{"formula": "Zr2MnNi3", "sg": "P63/mmc", "xc": "r²SCAN", "average net Bader charge per Zr atom [e]": 1.35, "average net Bader charge per Mn atom [e]": -0.02, "average net Bader charge per Ni atom [e]": -0.90}
{"formula": "Sr2Pt4SiAs2", "sg": "I-4m2", "xc": "r²SCAN", "formation energy per atom [eV atom⁻¹]": -0.9}
{"formula": "Na2CoSe2", "sg": "Ibam", "case": "T/K = 300", "xc": "r²SCAN", "phonon frequency below which 50% of the heat is carried [cm⁻¹]": 32, "phonon frequency below which 90% of the heat is carried [cm⁻¹]": 86}
{"formula": "ZrFeSi", "sg": "Pnma", "case": "spin-restricted", "xc": "r²SCAN", "ρ_calc [g/cm^3]": 6.58, "E_coh per atom [eV atom⁻¹]": 5.63, "density of states at the Fermi level [per eV per atom]": 0.325}
{"formula": "Zn2TeS", "sg": "P-4m2", "xc": "r²SCAN", "Raman shift of the strongest line [cm⁻¹]": 191, "strongest Raman peak area as % of total spectral area": 88, "Raman efficiency of the strongest peak [×10⁻⁹ per cm per sr]": 490, "combined scattering efficiency of all Raman-active modes [×10⁻⁹ per cm per sr]": 560, "average electronic permittivity εel": 6.73}
{"formula": "Pd7In", "sg": "I4/mmm", "xc": "r²SCAN", "formation energy per atom [eV atom⁻¹]": -0.3}
{"formula": "In2Al2N3Sb", "sg": "C2", "xc": "GGA-PBEsol", "lowest optical-branch frequency at the BZ center (negative for an imaginary mode) [cm⁻¹]": 85.50}
{"formula": "Cu2TiTe3", "sg": "Imm2", "xc": "optPBE-vdW", "formation energy per atom [eV atom⁻¹]": -0.3}
{"formula": "Al4(P2S6)3", "sg": "C2", "case": "Br on S's site, site 4c at 0.08 0.02 0.76", "xc": "r²SCAN+rVV10 with HSE06 band edges", "ZPL for capture of a valence-band hole (initial charge state 0) [eV]": 1.92, "lattice relaxation energy for hole capture by the 0 charge state [eV]": 0.93, "mean phonon energy of the q → q + 1 hole-capture transition with q = 0 [meV]": 24, "lower bound on the Huang–Rhys factor S for hole capture in charge state 0": 39.3, "classical hole capture barrier (q = 0) [eV]": 0.26, "luminescence band maximum for radiative capture of a hole by the defect with charge 0 [eV]": 0.98}
{"formula": "Ti5Rh4In", "sg": "P4/mmm", "xc": "r²SCAN", "Fermi-level DOS projected onto Ti 3d orbitals (per eV per Ti atom)": 1.04, "Fermi-level DOS projected onto Rh 4d orbitals (per eV per Rh atom)": 0.42, "Fermi-level DOS projected onto In 5s orbitals (per eV per In atom)": 0.036, "Fermi-level DOS projected onto In 5p orbitals (per eV per In atom)": 0.16}
{"formula": "BiRhS", "sg": "P213", "xc": "r²SCAN+rVV10", "bulk modulus B [GPa]": 125}
{"formula": "YbCuAl", "sg": "P-62m", "xc": "r²SCAN", "average volume of ytterbium atoms by Bader partitioning [Å^3]": 16.5, "average volume of copper atoms by Bader partitioning [Å^3]": 23.0, "average volume of aluminum atoms by Bader partitioning [Å^3]": 16.6}
{"formula": "Sn4GeSSe9", "sg": "Cm", "case": "2D slab, 2L", "xc": "PET-MAD-S 1.6+D3(BJ) (machine-learned potential)", "cleavage energy Ecl [J m-2]": 0.3}
{"formula": "Hf2MoIn", "sg": "P4/mmm", "xc": "HSE", "Debye temperature derived from elastic moduli [K]": 278.6}
{"formula": "SrLaCuRuO6", "sg": "Pc", "xc": "r²SCAN", "shortest Cu–O distance [Å]": 1.94, "shortest Ru–O distance [Å]": 1.95, "shortest La–O distance [Å]": 2.43, "shortest Sr–O distance [Å]": 2.51}
{"formula": "BaAl4O7", "sg": "Pnma", "xc": "r²SCAN", "frequency of the strongest IR mode [cm⁻¹]": 757, "intensity of the strongest infrared line [km/mol]": 970, "total IR intensity [km/mol]": 7353, "frequency of the highest polar LO mode [cm⁻¹]": 985}
{"formula": "Ag2Mn3Br8", "sg": "R-3m", "xc": "HSE", "maximum absolute local magnetic moment on Mn (atomic-sphere integration) [μB]": 4.56}
{"formula": "BaPd(SO4)2", "sg": "C2/m", "case": "Ba vacancy (VBa), under the most favorable growth conditions for the defect", "xc": "r²SCAN with HSE06 band edges", "remark": "further charges may be stable", "defect formation energy of the -1 charge state for EF at the valence band edge [eV]": 2.53, "defect formation energy of the -2 charge state for EF at the valence band edge [eV]": 4.77}
{"formula": "CuInSiS4", "sg": "I-4", "xc": "r²SCAN", "total (electronic + ionic) dielectric constant": 9}
{"formula": "Cs3HgMn2Cl9", "sg": "R-3m", "xc": "r²SCAN+U+rVV10", "formation energy per atom [eV atom⁻¹]": -1.8}
{"formula": "Sr3Ag3In8", "sg": "Immm", "xc": "r²SCAN", "rigidity modulus [GPa]": 30.4, "Young's modulus [GPa]": 75.5, "Poisson's coefficient ν": 0.24, "ρ_calc [g/cm^3]": 6.91, "K [GPa]": 48.6, "universal anisotropy factor AU": 0.34}
{"formula": "ThMg16Al12", "sg": "I-43m", "xc": "the Boltzmann equation for a metal (on r²SCAN's electron-phonon coupling, with PBEsol's spin-orbit correction)", "electron mean free path λ at 300 K (r2SCAN, with any SOC correction) [nm]": 7.8, "phonon-limited electrical resistivity at 300 K [μΩ cm]": 31.18, "line resistivity at 8 nm linewidth and 300 K (square cross-section, r2SCAN with any spin-orbit coupling correction) [μΩ cm]": 53.4, "r2SCAN Drude scattering time τ of electrons at 300 K, including any SOC correction [fs]": 10.5, "ratio of worst-direction to best-direction resistivity in r2SCAN, after any SOC correction": 1.00, "lowest principal value of ρe-ph at 300 K from r2SCAN with any correction for spin-orbit interaction [μΩ cm]": 31.18}
{"formula": "Zr3C2P", "sg": "P63/mmc", "xc": "HSE12s", "calculated bandgap [eV]": 0.0}
{"formula": "InTe2", "sg": "Pa-3", "xc": "PET-OMAD-S (machine-learned potential)", "remark": "doubtful: it includes the strain energy of another functional's geometry", "formation energy per atom [eV atom⁻¹]": -0.1}